First-principles data

We ran PET-OMat-S (machine-learned potential) on CaNbVO6 in Cm and found that its conventional cell volume (18 atoms) is 244.0 Å³.
We ran GGA-PBEsol on VMo4GeSi2 in I4/mcm and found that its conventional cell volume (Z = 4) is 448.3 Å³.
We ran r2SCAN+rVV10 on WAlO4 in C2/m and found that its conventional cell volume (Z = 4) is 236.1 Å³.
When W4Re in R-3m is calculated with rev-vdW-DF2, the conventional cell volume (hexagonal axes) is 235.6 Å³ and the number of formula units Z is 3.
When K3NaP2O7 in C2221 is calculated with r2SCAN meta-GGA, the conventional cell volume is 808.1 Å³ and the number of atoms in the cell is 52.
When Ti4CN3 in Pmmm is calculated with r2SCAN+SOC, the conventional cell volume is 77.03 Å³ and the number of atoms in the cell is 8.
We ran DFT-LDA on wurtzite GaAs and found that its conventional cell volume (Z = 2) is 89.25 Å³.
When AgAlGeS4 in I-4 is calculated with WC, the conventional cell volume (14 atoms) is 299.7 Å³.
When Ta2C in P-31m is calculated with r2SCAN meta-GGA, the conventional cell volume (9 atoms) is 124.1 Å³.
When Zn5SeTe4 in I-4 is calculated with GGA-PBEsol, the conventional cell volume is 535.0 Å³, the number of atoms in the cell is 20 and the volume per atom is 26.75 Å³.
When Rb2W4O13 in P1 is calculated with r2SCAN meta-GGA, the conventional cell volume (Z = 3) is 843.0 Å³.
When CaZnF4 in I41/a is calculated with r2SCAN0, the conventional cell volume (Z = 4) is 299.8 Å³.
When DyRh4Pb in F-43m is calculated with r2SCAN meta-GGA, the conventional cell volume is 415.7 Å³, the number of atoms in the cell is 24 and the volume per atom is 17.32 Å³.
When FeCo2Si in P4/mmm is calculated with r2SCAN meta-GGA, the conventional cell volume is 43.94 Å³, the number of formula units Z is 1 and the volume per atom is 10.98 Å³.
We ran r2SCAN meta-GGA on CaMoB4 in Pbam and found that its conventional cell volume (Z = 4) is 254.2 Å³ and its volume per atom is 10.59 Å³.
When HfZrNiP in P21/m is calculated with r2SCAN meta-GGA, the conventional cell volume is 131.0 Å³ and the number of formula units Z is 2.
When double perovskite Ba2ScTaO6 in Fm-3m is calculated with GGA-PBE, the conventional cell volume (Z = 4) is 575.1 Å³.
When NaInSe2 in P-3m1 is calculated with r2SCAN meta-GGA, the conventional cell volume (4 atoms) is 96.83 Å³.
When Ga7TcSi8O28 in P2 is calculated with r2SCAN meta-GGA, the conventional cell volume is 460.7 Å³, the number of atoms in the cell is 44 and the volume per atom is 10.47 Å³.
When cubic Laves phase LaAl2 in Fd-3m is calculated with MACE-MPA-0 (machine-learned potential), the conventional cell volume (24 atoms) is 538.8 Å³.
We ran GGA-PBE on PtPdSi2 in Pmn21 and found that its conventional cell volume is 122.1 Å³ and its number of atoms in the cell is 8.
We ran EAM (force field) on NiCo2Al3 in P-3m1 and found that its conventional cell volume is 78.86 Å³, its number of atoms in the cell is 6 and its volume per atom is 13.14 Å³.
When Ag2Zn3Al3 in R32 is calculated with HSE06 hybrid DFT, the conventional cell volume (hexagonal axes, 24 atoms) is 390.9 Å³.
We ran r2SCAN meta-GGA on BaAlSn3 in P-6m2 and found that its conventional cell volume (Z = 1) is 151.6 Å³.